Calculations on VTaNbO6 (C2/m, monoclinic) with SevenNet-0 (machine-learned potential) yield a unit cell volume (36 atoms) of 434.4 Å³ and a volume per atom of 12.07 Å³.
With r2SCAN+SOC, we obtain for W3TaN4 (Pm, monoclinic) a unit cell volume of 96.14 Å³ and a number of formula units Z of 1.